First-principles data

Nb2GaC MAX phase [P63/mmc]; r²SCAN; cell volume V 115.6 Å³; number of formula units Z 2